Calculated properties

Compound	Space group	Theory	Result
Pb4SeS2	C2/m	SevenNet-l3i5 (machine-learned potential)	volume of the conventional unit cell 832.1 Å³; number of atoms in the cell 28
FeB2O4	I-4, No. 82	HSE	cell volume V 118.4 Å³; number of formula units Z 2
Ge3Pb3C2	Cm	GGA-PBEsol	volume of the conventional unit cell 333.9 Å³; number of formula units Z 2; volume per atom 20.87 Å³
CuCo	R-3m, No. 166	GGA-PBEsol	unit cell volume (hexagonal axes) 65.25 Å³; number of atoms in the cell 6
PtSe	R-3m	r²SCAN	volume of the conventional unit cell (hexagonal axes, 12 atoms) 243.2 Å³
Cd17Ge2Te17	Pmm2, No. 25	r²SCAN+rVV10	unit-cell volume (Z = 1) 1222 Å³
RuAg	Pm-3m	GGA-PBEsol	unit cell volume (2 atoms) 29.89 Å³; volume per atom 14.95 Å³
Sn4Si3Ge	Cm	GFN1-xTB (tight binding)	conventional cell volume (16 atoms) 438.8 Å³
Ba3Si2B6O16	P-1, No. 2	r²SCAN	unit cell volume 310.2 Å³; number of formula units Z 1
Mg2Na14O9	P-3, No. 147	r²SCAN	cell volume (25 atoms) 345.8 Å³
CrSr2BaO5	I4/mcm, No. 140	r²SCAN+U	unit cell volume 557.3 Å³; number of formula units Z 4; volume per atom 15.48 Å³
vacancy-ordered double perovskite cesium hexachlorotellurate(IV)	-	PET-OMAD-S (machine-learned potential)	conventional cell volume (36 atoms) 1138 Å³
CrCo2Si	Fm-3m, No. 225	r²SCAN	unit cell volume (16 atoms) 174.6 Å³
aluminium orthophosphate-34	-	r²SCAN+rVV10	volume of the unit cell (hexagonal axes, 108 atoms) 2458 Å³
GaAlPt2Ge2	P-4m2, No. 115	HSE	volume of the unit cell 105.1 Å³; number of formula units Z 1; volume per atom 17.52 Å³
Rb5Pu3O12	P-62m	r²SCAN+U	volume of the conventional unit cell 377.8 Å³; number of formula units Z 1
ScLaAsTe	R3m, No. 160	GGA-PBEsol	unit cell volume (hexagonal axes) 312.9 Å³; number of formula units Z 3
InGaAl6Sb8	Cm	HSE	unit cell volume (32 atoms) 958.7 Å³
VAu6Ni	P4/mmm	r²SCAN	cell volume V 131.8 Å³; number of formula units Z 1
Ge2Si	Imma, No. 74	r²SCAN	unit cell volume (12 atoms) 261.9 Å³
SnCdTe2	R-3m, No. 166	LDA	volume of the unit cell (hexagonal axes) 682.3 Å³; number of atoms in the cell 24
SrZn3S4	P4/mmm	LDA	conventional cell volume (8 atoms) 147.5 Å³
antiperovskite AlLu3C	-	MS2	cell volume 102.5 Å³; number of atoms in the cell 5
NaLaO2	R-3m	PBE+U	unit cell volume (hexagonal axes, Z = 3) 197.6 Å³; volume per atom 16.46 Å³
Rb2TeF4Br2	I4/mmm	vdW-DF3-opt2	conventional cell volume (18 atoms) 491.8 Å³
Al2AuPt2Ru	P-4m2, No. 115	optB86b-vdW	cell volume 105.7 Å³; number of atoms in the cell 6; volume per atom 17.61 Å³
Sn2GePb	P3m1	PET-OMAD-S (machine-learned potential)	unit cell volume (Z = 1) 132.4 Å³; volume per atom 33.09 Å³
Ba7Ca8NiO32	P1, No. 1	PBE0	conventional cell volume (Z = 1) 712.3 Å³; volume per atom 14.84 Å³
Nb3Ta2	Fmmm, No. 69	r²SCAN	unit cell volume 360.8 Å³; number of formula units Z 4
TlAsTe2	R3m	LDA	unit cell volume (hexagonal axes) 350.6 Å³; number of formula units Z 3
HfTiGeSi3	C2	SevenNet-l3i5 (machine-learned potential)	cell volume V 186.8 Å³; number of formula units Z 2
Ga2AlInAs4	Amm2, No. 38	HSE	unit cell volume (16 atoms) 388.4 Å³; volume per atom 24.27 Å³